First-principles data

r2SCAN + SOC predicts that HgCd2O3 (R-3m) (remark: The undoped crystal's own electrons and holes change the coefficient by 10 μV/K or more up to 10¹⁹ per cm³ at 600 K and up to 10²⁰ at 900 K, and the second set's often at heavier doping and lower temperature too. Those values, of which some even have their sign reversed, hang on the gap, and on giving electrons and holes the same relaxation time. r2SCAN usually makes a gap too narrow. HSE06 gives these bands a gap of 1.35 eV) has an intrinsic electrical conductivity in the a direction divided by the relaxation time at 300 K of 0.00059 ×10¹⁸ per Ω m s, an intrinsic electrical conductivity in the a direction divided by the relaxation time at 600 K of 0.13 ×10¹⁸ per Ω m s, an intrinsic electrical conductivity in the a direction divided by the relaxation time at 900 K of 0.95 ×10¹⁸ per Ω m s, an intrinsic σ/τ along c at 300 K of 0.00067 ×10¹⁸ per Ω m s, an intrinsic σ/τ along c at 600 K of 0.16 ×10¹⁸ per Ω m s and an intrinsic σ/τ along c at 900 K of 1.1 ×10¹⁸ per Ω m s.
r2SCAN + SOC gives chalcopyrite MgSiAs2 a σ/τ at zero doping and T = 900 K of 0.00046 ×10¹⁸ per Ω m s.
r2SCAN + SOC predicts that HgCdTeSe (R3m) (remark: The undoped crystal's own electrons and holes change the coefficient by 10 μV/K or more up to 10¹⁹ per cm³ at 300 K, up to 10¹⁹ at 600 K and up to 10²⁰ at 900 K, and the second set's often at heavier doping and lower temperature too. Those values, of which some even have their sign reversed, hang on the overlap, and on giving electrons and holes the same relaxation time. r2SCAN can close a real gap. HSE06 gives these bands a gap of 0.10 eV) has a σ/τ at zero doping and T = 300 K of 0.63 ×10¹⁸ per Ω m s, a σ/τ at zero doping and T = 600 K of 1.6 ×10¹⁸ per Ω m s and a σ/τ at zero doping and T = 900 K of 2.8 ×10¹⁸ per Ω m s.
HSE06 + SOC gives Ga2SrTe4 (I422) an intrinsic electrical conductivity in the a direction divided by the relaxation time at 600 K of 0.0024 ×10¹⁸ per Ω m s, an intrinsic electrical conductivity in the a direction divided by the relaxation time at 900 K of 0.049 ×10¹⁸ per Ω m s, an intrinsic σ/τ along c at 600 K of 0.0043 ×10¹⁸ per Ω m s and an intrinsic σ/τ along c at 900 K of 0.075 ×10¹⁸ per Ω m s.
HSE06 + SOC predicts that Cu2SiS3 (Imm2) has an intrinsic electrical conductivity in the a direction divided by the relaxation time at 600 K of 0.00050 ×10¹⁸ per Ω m s, an intrinsic electrical conductivity in the a direction divided by the relaxation time at 900 K of 0.034 ×10¹⁸ per Ω m s, a conductivity-to-relaxation-time ratio (undoped, b direction, 600 K) of 5.8e-05 ×10¹⁸ per Ω m s, a conductivity-to-relaxation-time ratio (undoped, b direction, 900 K) of 0.0033 ×10¹⁸ per Ω m s, an intrinsic σ/τ along c at 600 K of 6.1e-05 ×10¹⁸ per Ω m s and an intrinsic σ/τ along c at 900 K of 0.0041 ×10¹⁸ per Ω m s.
HSE06 + SOC predicts that C2H6Ag2N12 (C2/c) (remark: The electrons are so heavy that they may hop rather than move in bands, which the calculation assumes) has an undoped conductivity-to-relaxation-time ratio in the second most conductive principal direction at 900 K of 0.00020 ×10¹⁸ per Ω m s and a σ/τ (no doping, third principal direction, T = 900 K) of 0.00013 ×10¹⁸ per Ω m s.
HSE06 + SOC gives ScBi3Se6 (P21/m) an intrinsic conductivity normalised by the scattering time τ along the axis of highest σ at 300 K of 4.7e-05 ×10¹⁸ per Ω m s, an intrinsic conductivity normalised by the scattering time τ along the axis of highest σ at 600 K of 0.031 ×10¹⁸ per Ω m s, an intrinsic conductivity normalised by the scattering time τ along the axis of highest σ at 900 K of 0.31 ×10¹⁸ per Ω m s, an undoped conductivity-to-relaxation-time ratio in the second most conductive principal direction at 300 K of 2.6e-05 ×10¹⁸ per Ω m s, an undoped conductivity-to-relaxation-time ratio in the second most conductive principal direction at 600 K of 0.014 ×10¹⁸ per Ω m s and an undoped conductivity-to-relaxation-time ratio in the second most conductive principal direction at 900 K of 0.17 ×10¹⁸ per Ω m s.
HSE06 + SOC gives Sc2ZnSe4 spinel a σ/τ at zero doping and T = 600 K of 0.00087 ×10¹⁸ per Ω m s and a σ/τ at zero doping and T = 900 K of 0.025 ×10¹⁸ per Ω m s.
HSE06 + SOC gives MoWS4 (P-6m2) an intrinsic electrical conductivity in the a direction divided by the relaxation time at 900 K of 0.0026 ×10¹⁸ per Ω m s.
HSE06 + SOC gives ZnCdGe2As4 (I-4) an intrinsic electrical conductivity in the a direction divided by the relaxation time at 600 K of 0.0033 ×10¹⁸ per Ω m s, an intrinsic electrical conductivity in the a direction divided by the relaxation time at 900 K of 0.058 ×10¹⁸ per Ω m s, an intrinsic σ/τ along c at 600 K of 0.0035 ×10¹⁸ per Ω m s and an intrinsic σ/τ along c at 900 K of 0.061 ×10¹⁸ per Ω m s.
r2SCAN + SOC predicts that PdF4 (Fdd2) (remark: The undoped crystal's own electrons and holes change the coefficient by 10 μV/K or more up to 10¹⁹ per cm³ at 900 K, and the second set's often at heavier doping and lower temperature too. Those values hang on the gap, and on giving electrons and holes the same relaxation time. r2SCAN usually makes a gap too narrow. HSE06 gives these bands a gap of 2.97 eV; The holes are so heavy that they may hop rather than move in bands, which the calculation assumes) has a σ/τ at zero doping and T = 600 K of 5.5e-05 ×10¹⁸ per Ω m s and a σ/τ at zero doping and T = 900 K of 0.0051 ×10¹⁸ per Ω m s.
HSE06 + SOC predicts that chalcopyrite AgInSe2 (I-42d) has an intrinsic electrical conductivity in the a direction divided by the relaxation time at 600 K of 0.00049 ×10¹⁸ per Ω m s, an intrinsic electrical conductivity in the a direction divided by the relaxation time at 900 K of 0.018 ×10¹⁸ per Ω m s, an intrinsic σ/τ along c at 600 K of 0.00053 ×10¹⁸ per Ω m s and an intrinsic σ/τ along c at 900 K of 0.019 ×10¹⁸ per Ω m s.
r2SCAN + SOC gives In3AsS3 (Cm) (remark: The undoped crystal's own electrons and holes change the coefficient by 10 μV/K or more up to 10¹⁹ per cm³ at 900 K, and the second set's often at heavier doping and lower temperature too. Those values hang on the gap, and on giving electrons and holes the same relaxation time. r2SCAN usually makes a gap too narrow. HSE06 gives these bands a gap of 1.25 eV) a σ/τ at zero doping and T = 600 K of 0.0036 ×10¹⁸ per Ω m s and a σ/τ at zero doping and T = 900 K of 0.071 ×10¹⁸ per Ω m s.
r2SCAN + SOC gives InDy3C (Pm-3m) (remark: The undoped crystal's own electrons and holes change the coefficient by 10 μV/K or more up to 10²⁰ per cm³ at 300 K, up to 10²⁰ at 600 K and up to 10²¹ at 900 K, and the second set's often at heavier doping and lower temperature too. Those values, of which some even have their sign reversed, hang on the overlap, and on giving electrons and holes the same relaxation time. r2SCAN can close a real gap. In the DFT code and without spin-orbit coupling, HSE06 gives these bands no gap) a σ/τ at zero doping and T = 300 K of 8.8 ×10¹⁸ per Ω m s, a σ/τ at zero doping and T = 600 K of 13 ×10¹⁸ per Ω m s and a σ/τ at zero doping and T = 900 K of 19 ×10¹⁸ per Ω m s.
r2SCAN + SOC predicts that ZnMg2P2 (P3m1) has a σ/τ at zero doping and T = 900 K of 0.0029 ×10¹⁸ per Ω m s.
HSE06 + SOC gives Sr2Sb2O2Se3 (C2/m) a σ/τ at zero doping and T = 600 K of 0.00011 ×10¹⁸ per Ω m s and a σ/τ at zero doping and T = 900 K of 0.0087 ×10¹⁸ per Ω m s.